Within r2SCAN, tetragonal AgAu7Ga2Sb2 (space group I4/mmm) is found to have a distance to the convex hull of 68 meV/atom, an E_coh per atom of 3.18 eV per atom, a DOS(E_F) of 0.40 per eV per atom, an unrenormalized Sommerfeld coefficient γ_0 of 11.3 mJ/(mol K²), a calculated density of 12.2 g/cm³ and a SOC-corrected formation energy of -0.053 eV per atom.